Calculated properties

At the r2SCAN+U+rVV10 level, Sr4Mn3O8Cl2 (I4/mmm) shows an isochoric heat capacity (50 K) of 58 J/(mol K), an isochoric heat capacity (100 K) of 168 J/(mol K), an isochoric heat capacity (200 K) of 296 J/(mol K), an isochoric heat capacity (298 K) of 352 J/(mol K), an isochoric heat capacity (600 K) of 403 J/(mol K) and an isochoric heat capacity (1000 K) of 416 J/(mol K).
At the r2SCAN meta-GGA level, SrCdAsH (P6_3mc) shows an isochoric heat capacity (50 K) of 33.6 J/(mol K), an isochoric heat capacity (100 K) of 58.4 J/(mol K), an isochoric heat capacity (200 K) of 73.2 J/(mol K), an isochoric heat capacity (298 K) of 81.2 J/(mol K), an isochoric heat capacity (600 K) of 92.0 J/(mol K) and an isochoric heat capacity (1000 K) of 96.4 J/(mol K).
At the r2SCAN+rVV10 level, K2CaZrSe4 (P2/m) shows an isochoric heat capacity (50 K) of 72.0 J/(mol K), an isochoric heat capacity (100 K) of 143.2 J/(mol K), an isochoric heat capacity (200 K) of 182.4 J/(mol K), an isochoric heat capacity (298 K) of 191.2 J/(mol K), an isochoric heat capacity (600 K) of 197.6 J/(mol K) and an isochoric heat capacity (1000 K) of 199.2 J/(mol K).
At the r2SCAN meta-GGA level, PrInO3 perovskite shows an isochoric heat capacity (50 K) of 20.0 J/(mol K), an isochoric heat capacity (100 K) of 48.5 J/(mol K), an isochoric heat capacity (200 K) of 85.5 J/(mol K), an isochoric heat capacity (298 K) of 103.0 J/(mol K), an isochoric heat capacity (600 K) of 118.5 J/(mol K) and an isochoric heat capacity (1000 K) of 122.5 J/(mol K).